{"formula": "Ta2RuTe4", "sg": "P-1", "xc": "r2SCAN+rVV10", "zz component of the Ru electric-field-gradient tensor in its principal axis system [×10²¹ V/m²]": -1.62, "Ru quadrupolar asymmetry parameter ηQ": 0.96, "abs(CQ) for Ru [MHz]": 18.1, "max. NQR freq. (Ru) [MHz]": 4.81}
{"formula": "SrPdZn", "sg": "P63/mmc, no. 194", "xc": "r²SCAN", "free-carrier plasma energy without interband screening [eV]": 5.30, "smallest principal value of unscreened ħω_p [eV]": 4.21, "ħω of the lowest plasmon [eV]": 6.63, "Q_LSP (−ε′/ε″) at 633 nm": 0.58, "solar absorptance at zero transmittance [%]": 39}
{"formula": "CaPd2Pt3", "sg": "P6/mmm", "xc": "r²SCAN", "zz component of the Ca electric-field-gradient tensor in its principal axis system [×10²¹ V/m²]": 2.31, "Ca quadrupolar asymmetry parameter ηQ": 0.00, "abs(CQ) for Ca [MHz]": 2.28, "max. NQR freq. (Ca) [MHz]": 0.488, "Pd quadrupolar asymmetry parameter ηQ": 0.00}
{"formula": "Ca2BiCrO6", "sg": "Cmc21", "xc": "r2SCAN+U", "Weiss constant θ [K]": 3.5}
{"formula": "Pm-3m RbCaF3(110) on F-43m SiGe(110)", "xc": "r2SCAN+rVV10 with HSE06 band edges", "valence band lineup (RbCaF3 measured from SiGe) [eV]": -6.23, "conduction band lineup (RbCaF3 measured from SiGe) [eV]": 1.48}
{"formula": "Mn3C2(10-11) surface", "sg": "R-3c, no. 167", "case": "Mn termination above C, Mn and C", "xc": "r²SCAN", "Mn surface-atom displacement along the outward normal, referenced to the slab center [angstrom]": -0.16}
{"formula": "CaPm2TlN", "sg": "P4/mmm", "xc": "r2SCAN+rVV10", "ρ [g/cm3]": 7.62, "energy above the lowest-energy combination of other phases [meV/atom]": -8, "density of states at the Fermi level [per eV per atom]": 0.17}
{"formula": "Mn2ZnAl", "sg": "P4/mmm, no. 123", "xc": "r²SCAN", "relative change in magnetic moment per unit volumetric strain, (dM/M)/(dV/V)": 0.82, "bulk modulus [GPa]": 86.1}
{"formula": "K2MgPuSe4", "sg": "P2/m, no. 10", "xc": "r2SCAN+rVV10", "barycentre of the filled part of the Se 4p band referenced to the valence band edge Ev [eV]": -1.56}
{"formula": "monolayer InSe on NbSe2", "xc": "r2SCAN+rVV10", "Wad (unrelaxed) [J/m²]": 0.249, "vertical distance between the monolayer and the surface [angstrom]": 3.38, "work function Φ of the contact [eV]": 5.80, "ΔE_vac on adding the sheet [eV]": -0.207}
{"formula": "C9H9ClCuN5", "sg": "P-1", "xc": "r2SCAN+rVV10", "slope of Eg versus pressure [meV/GPa]": -165, "calculated derivative of the band gap with respect to ln V [eV]": 2.33, "calculated change in the smallest direct energy gap per unit volumetric strain [eV]": 2.37, "bulk modulus [GPa]": 14.1}
{"formula": "Ni(UO2)2(PO4)2·12H2O", "sg": "P-1, no. 2", "xc": "r2SCAN+U+rVV10", "conduction-band density-of-states effective mass [m₀]": 35, "effective conduction band density of states (300 K) [cm⁻³]": 5.2e+21, "gap to the next-higher conduction band in the same spin channel [eV]": 0.00, "opposite-spin CB edge relative to the overall CB minimum [eV]": 0.00, "density-of-states mass md* for holes [m₀]": 12, "valence-band effective DOS at 300 K [cm⁻³]": 1.1e+21}
{"formula": "CdSe", "sg": "R3m, no. 160", "xc": "r²SCAN", "frequency of the lowest Γ-point optical mode (negative values denote imaginary frequencies) [cm⁻¹]": 31.57, "direction-averaged lattice contribution to the thermal conductivity at 300 K [W/m·K]": 7.327, "κ_lat ⊥ c at 300 K [W/m·K]": 7.473, "c-axis κ_lat at 300 K [W/m·K]": 7.034, "direction-averaged lattice contribution to the thermal conductivity at 300 K with every element isotopically pure [W/m·K]": 7.502, "lab value": "CdSe (hexagonal, P63mc): thermal conductivity = 0.09 W/(cm K); CdSe (hexagonal, point group 6mm, P63mc): thermal conductivity = 6.2 W/(m K) (single crystal, in the basal plane, 293 K), thermal conductivity = 6.9 W/(m K) (single crystal, along c, 293 K)"}
{"formula": "Ca2Zn5Al3", "sg": "P-4m2, no. 115", "xc": "r²SCAN", "spectral width of the indefinite-permittivity range [eV]": 0.00, "average interband contribution to Im(ε) in the 800–2500 nm range": 27}
{"formula": "amorphous Si49Y30Al21 oxynitride with 18% N", "xc": "r2SCAN+rVV10", "remark": "a learned potential made the glass; this method failed its lab check; its conductivities tend to be low", "vibrational thermal conductivity at 100 K in the Allen–Feldman model [W/m·K]": 0.417, "vibrational thermal conductivity at 150 K in the Allen–Feldman model [W/m·K]": 0.590, "vibrational thermal conductivity at 200 K in the Allen–Feldman model [W/m·K]": 0.713, "vibrational thermal conductivity at 250 K in the Allen–Feldman model [W/m·K]": 0.802, "vibrational thermal conductivity at 400 K in the Allen–Feldman model [W/m·K]": 0.955, "vibrational thermal conductivity at 500 K in the Allen–Feldman model [W/m·K]": 1.01}
{"formula": "CsRbOsF6", "sg": "P312", "xc": "r²SCAN", "mean net atomic charge of Cs from Bader analysis [e]": 0.95, "mean net atomic charge of Rb from Bader analysis [e]": 0.92, "mean net atomic charge of Os from Bader analysis [e]": 2.33, "mean net atomic charge of F from Bader analysis [e]": -0.70}
{"formula": "TiSe", "sg": "Pnma", "xc": "r²SCAN", "elastic stiffness constant C44 [GPa]": 61.3, "elastic stiffness constant C55 [GPa]": 81.9, "elastic stiffness constant C66 [GPa]": 107}
{"formula": "V3W3B4", "sg": "Amm2, no. 38", "xc": "r²SCAN", "remark": "metallic, and in good metals electrons carry most of the heat", "bulk modulus divided by modulus of rigidity": 1.41, "speed of longitudinal sound waves [km/s]": 7.26, "shear wave velocity [km/s]": 4.39, "average sound velocity [km/s]": 4.85, "ΘD [K]": 658, "κ_min [W/m·K]": 1.9}
{"formula": "Pt4ZnSi3", "sg": "Pm", "xc": "r²SCAN", "G [GPa]": 69, "E [GPa]": 184}
{"formula": "Cd2Ge2AsP3", "sg": "C2, no. 5", "xc": "perturbation theory (r2SCAN)", "electronic contribution to the dielectric constant as entered in AMSET": 11.6}
{"formula": "Ba2CuAgCd2S5", "sg": "Cm, no. 8", "case": "+1.5% biaxial strain in the (001) plane", "xc": "HSE", "frequency of the lowest Γ-point optical mode (negative values denote imaginary frequencies) [cm⁻¹]": 38.30}
{"formula": "ScHf2InN", "sg": "P4/mmm, no. 123", "xc": "r²SCAN", "reflectance at a wavelength of 450 nm [%]": 55, "reflectance at a wavelength of 550 nm [%]": 52, "reflectance at a wavelength of 633 nm [%]": 43, "reflectance at a wavelength of 650 nm [%]": 42}
{"formula": "sinoite (Si2N2O)", "case": "silicon vacancy", "xc": "HSE", "remark": "a lower state of v_Si(+1) may be missing; v_Si can rearrange into a lower defect", "trap level Et − Ev (0/+) [eV]": 1.24, "trap depth Ec − Et (0/+) [eV]": 5.36}
{"formula": "Sr4SiAs4", "sg": "P42/nmc, no. 137", "xc": "r2SCAN+rVV10", "mh (∥ ab) [m₀]": 0.80, "effective mass of holes in the c direction [m₀]": 3.5}